DFT results

compound & space group & theory & Raman shift of the strongest line [cm-1] & Raman peak area percent (strongest line) & scattering efficiency of the strongest Raman line [×10⁻⁹ per cm per sr] & combined scattering efficiency of all Raman-active modes [×10⁻⁹ per cm per sr] & isotropic average of the electronic dielectric tensor \\
\hline
triclinic CaNbO4 & P-1 & DFT (r2SCAN) & 852 & 27 & 310 & 1100 & 3.76 \\